* monoclinic yttrium carbodiimide in C2/m, nitrogen self-interstitial (N_i): r²SCAN with HSE06 band edges (remark: further charges may be stable) spectral width of the emission at T = 300 K (h⁺ capture, initial q = -1) 0.62 eV
* tetragonal VTa9O25 in I-4, vanadium-on-tantalum antisite defect, 8g (0.12, 0.68, 1.0): r²SCAN with HSE06 band edges spectral width of the emission at T = 300 K (h⁺ capture, initial q = -1) 0.67 eV